Simulation summary

tetragonal Tl4Sr8PdNb10WO40 in P4/m by r2SCANh -> magnetic moment per formula unit 0.00 μB
rhombohedral GdClF in R3m by r2SCAN+rVV10 (remark: the magnetic order is undecided) -> magnetic moment per formula unit 8.00 μB
triclinic Hg2Ni3F15 in P1 by r2SCAN+U (remark: the magnetic order is undecided) -> magnetic moment per formula unit 1.0 μB
monoclinic VNbO4 in P21/m by SCAN (remark: another spin order may be lower) -> magnetic moment per formula unit 2.00 μB
monoclinic Ca2WVO6 in P21/c by r2SCAN -> magnetic moment per formula unit 0.00 μB
monoclinic VWAs4 in C2/m by r2SCAN (remark: the magnetic order is undecided) -> magnetic moment per formula unit 0.74 μB
tetragonal Zr4Ru5Rh2As6 in I4/mmm by PBE -> magnetic moment per formula unit 0.00 μB
Cd4Ni3O10 in P21/c by r2SCAN -> magnetic moment per formula unit 0.00 μB
rhombohedral CsTl4Sb2 in R-3m by r2SCAN+rVV10 -> magnetic moment per formula unit 0.00 μB
tetragonal La4YMg3 in P4/mmm by r2SCAN -> magnetic moment per formula unit 0.00 μB
triclinic LaBe2H7 in P1 by r2SCAN -> magnetic moment per formula unit 0.00 μB
FeSb2O4 in P42/mbc by revPBE (remark: in its own antiferromagnetic order) -> magnetic moment per formula unit 0.00 μB
cubic Zr6VPb in Pm-3 by PBE -> magnetic moment per formula unit 0.00 μB
monoclinic Fe3Se7 in C2/c by r2SCAN+rVV10 -> magnetic moment per formula unit 0.00 μB
orthorhombic FeNi2B in Pnma by r2SCAN -> magnetic moment per formula unit 3.29 μB
monoclinic Pt10CuNi in P2/m by r2SCAN+rVV10 (remark: another spin order may be lower) -> magnetic moment per formula unit 2.08 μB